When the Mössbauer hyperfine parameters of 237Np in NpPb2RbBr8 (space group No. 10) is calculated with r2SCAN, the isomer shift against NpAl2 (Np) is 30 mm/s.

When the Mössbauer hyperfine parameters of 237Np in Np2Rb2S5 (space group No. 64) is calculated with r2SCAN+rVV10, the isomer shift against NpAl2 (Np) is 1 mm/s.